Calculated properties

DFT (PBE) run on LaOS in Cmce, no. 64 finished: net magnetic moment = 0.00 μB per formula unit
r2SCAN meta-GGA run on BeZrSiO5 in P21/c, no. 14 finished: net magnetic moment = 0.00 μB per formula unit
PBE+U run on MgCoGaO4 in Imma, no. 74 finished: net magnetic moment = 0.00 μB per formula unit
r2SCAN meta-GGA run on Cr4Co8Sn3Si in R-3m, no. 166 (remark: another spin order may be lower) finished: net magnetic moment = 16.10 μB per formula unit